Ce8FeS17 (No. 12) by r²SCAN → total magnetic moment 0.00 μB per formula unit
PrN (No. 225) by r²SCAN (remark: other calculations of this phase find no net moment) → total magnetic moment 1.94 μB per formula unit
Ta4Si2C5 (R-3m) by PBEsol → total spin moment per formula unit 0.00 μB
FeCoNi (No. 10) by PBEsol (remark: another spin order may be lower) → net moment 5.00 μB/formula unit
Cu2(CO3)Br2 (No. 5) by r2SCAN+rVV10 → magnetic moment 0.00 μB/formula unit
La6CoBi2 (No. 14) by r²SCAN → net magnetic moment 1.09 μB per formula unit
Hf2GeN4 (No. 62) by r²SCAN → magnetic moment 0.00 μB/formula unit
YFeAl (No. 38) by PBE → total magnetic moment 0.00 μB/formula unit
Ni2Li (No. 164) by HISS (remark: doubtful; another spin order may be lower) → total magnetic moment 1.62 μB per formula unit
KBOF2 (No. 14) by r2SCAN+rVV10 → total magnetic moment per formula unit 0.00 μB
Bi31MoAs16SeS31 (Pm) by r2SCAN+rVV10 (remark: the magnetic order is undecided) → net moment per formula unit 3.00 μB
Ti2SiN4 (C2/m) by r²SCAN → total magnetization per formula unit 0.00 μB
ZnIn3As3Te (Cm) by r2SCAN+rVV10 → net magnetic moment 0.00 μB/formula unit
TaMoO4 (No. 113) by HSE06 → net moment per formula unit 0.00 μB
Ba2MnS3 (No. 62) by r2SCAN+rVV10 → total magnetization per formula unit 0.00 μB
Mn2V3O8 (P63mc) by r2SCAN+rVV10 → total magnetic moment 0.00 μB/formula unit
Sr2TaVO6 (No. 225) by r²SCAN → net magnetic moment 0.00 μB/formula unit
Y2Fe12Co5 (No. 166) by r²SCAN → net magnetic moment 39.65 μB/formula unit
Co4HfV3 (Im-3m) by r²SCAN (remark: another spin order may be lower) → total spin moment 7.31 μB per formula unit
LiCdVO4 (No. 63) by r2SCAN+U → total spin moment 0.00 μB per formula unit
Sc2CoCuSn2 (P3m1) by r²SCAN → net magnetic moment 0.00 μB/formula unit
Rb2NpS4 (No. 139) by r2SCAN+rVV10 → total spin moment per formula unit 0.00 μB
CoFe (No. 221) by WC → total magnetic moment per formula unit 4.40 μB
RbZnScTe3 (No. 63) by r2SCAN+rVV10 → net moment per formula unit 0.00 μB
Co2IrPd (No. 123) by r²SCAN → magnetic moment 5.46 μB per formula unit
CeS (No. 225) by LAK (remark: in its own antiferromagnetic order) → magnetic moment 0.00 μB per formula unit
Fe5Ge7 (No. 107) by MS-PBEl (remark: another spin order may be lower) → total spin moment per formula unit 6.48 μB
monoclinic Ba2BiTaO6 by r²SCAN → total spin moment per formula unit 0.00 μB
LaIr3B2 (No. 191) by r²SCAN → net moment 0.00 μB/formula unit
La23Mg4Ir7 (No. 186) by r²SCAN (remark: the magnetic order is undecided) → magnetic moment per formula unit 0.80 μB
IrCo5 (No. 189) by BEEF-vdW → magnetic moment 8.45 μB/formula unit
HgCd2ZnTe4 (No. 115) by r2SCAN+rVV10 → total spin moment 0.00 μB per formula unit